First-principles data

crystal	theory	remark	electron barrier from MoSe2 into Zn0.8La0.2O1.1 [eV]	hole barrier from MoSe2 into Zn0.8La0.2O1.1 [eV]
amorphous Zn0.8La0.2O1.1/1L MoSe2	r2SCAN with hybrid band edges	a learned potential made the glass; this method failed its lab check	1.01	0.829